Simulation summary

According to r2SCAN meta-GGA, tetragonal PdBaN in P4<sub>2</sub>/mmc, #131 has a reflectance dip wavelength of 510 nm and a dip reflectance of 19 %. At the r2SCAN meta-GGA level, the cubic Y<sub>4</sub>ON<sub>3</sub>(110) surface in Pm-3m, #221 (terminated by a half layer of Y<sub>2</sub>N<sub>2</sub>, with Y<sub>2</sub>ON beneath) shows an E<sub>surf</sub> of 1.74 J m-2. According to r²SCAN+rVV10, amorphous Si–As–Se (45 at.% Si, 6 at.% As and 49 at.% Se) (remark: a learned potential made the glass) has a mass density of 3.32 g/cm³. At the r2SCAN meta-GGA level, Sc2ZrTiAg8 in I4/mmm shows a lowest ω<sub>opt</sub>(Γ) (< 0 if imaginary) of 24.82 cm^-1. According to r²SCAN+rVV10, ErSb in Pm-3m has an unscreened Drude plasma energy of 4.27 eV, a lowest plasmon energy of 15.58 eV, a solar absorptance of an opaque sample of 46 %, a T<sub>vis</sub> of a 10 nm film of 42 % and an average interband ε₂ between 800 and 2500 nm of 27. At the r2SCAN meta-GGA level, a tantalum disilicide/indium arsenide (110) stack shows a specific interfacial energy of 1.59 J m-2. According to r²SCAN+rVV10 with HSE06 band edges, Sr vacancy in Sr3Te2S in I4/mmm (site 2a at 0 0 0) has a zero-phonon line for electron capture in charge state -1 of 1.82 eV, a lattice reorganization energy λ (e⁻ capture, initial q = -1) of 0.46 eV, an average phonon energy ⟨ħω⟩ for electron trapping at a defect of charge -1 of 16 meV, a Huang–Rhys factor S (lower bound, electron capture, q = -1) of 27.7, a classical NMP barrier (e⁻ capture, initial charge state -1) of 1.02 eV and a PL peak position for radiative electron capture by the -1 charge state of 1.37 eV. According to HSE06 hybrid DFT, monoclinic AlMn<sub>3</sub>RbO<sub>8</sub> in Cm, #8 has a computed min. direct gap of 3.26 eV. According to r²SCAN + spin-orbit coupling, electrons in Ba3Sc4O9 in R-3 has a largest ratio of power factor to scattering time at 300 K of 18 ×10¹⁰ W/(m K² s), a largest ratio of power factor to scattering time at 600 K of 23 ×10¹⁰ W/(m K² s) and a largest ratio of power factor to scattering time at 900 K of 24 ×10¹⁰ W/(m K² s). According to HSE06 hybrid DFT, V4O7 in P-1 has a Debye temperature θ<sub>D</sub> of 706 K. In the lab, it shows a Debye temperature of 729 K. At the HSE06 hybrid DFT level, tetragonal AuAg<sub>2</sub>Hf in I4/mmm, #139 (same cell size and shape as TiAg<sub>2</sub>Au) (remark: doubtful: it relaxed to a cell whose proportions differ from the given one's by over 8%) shows a lowest ω<sub>opt</sub>(Γ) (< 0 if imaginary) of 93.82 cm^-1. At the r2SCAN meta-GGA level, the XPS Zn 2p signal of orthorhombic Sn<sub>2</sub>Zn<sub>3</sub>Ru<sub>2</sub> in Pnma, #62 (reference: zinc, in space group 194) shows an electron binding energy with the Fermi level taken as zero of 1021.46 eV, a BE shift of -0.34 eV, a core-level binding energy shift due to initial-state effects of -0.50 eV and a BE shift due to core-hole screening of 0.16 eV.